Calculated properties

With r²SCAN, we obtain for Ag2SiS3 (Cc) an elastic modulus c44 of 14.2 GPa, an elastic modulus c55 of 11.9 GPa, an elastic modulus c66 of 9.8 GPa, an elastic modulus c15 of 7.6 GPa, an elastic modulus c25 of -6.5 GPa and an elastic modulus c35 of -1.4 GPa.